Simulation summary

| Formula | Space group | Theory | Result |
|---|---|---|---|
| AlPtEr | Pnma, #62 | r2SCAN | reflectance (450 nm) 50 %; reflectance (550 nm) 50 %; reflectance (633 nm) 56 %; reflectance (650 nm) 57 % |
| CaFeCoAs2 | I-4m2 | r2SCAN + SOC | orbital moments (spins along [1 −1 0], Co) 0.086 μB; orbital moments (spins along c, Co) 0.067 μB |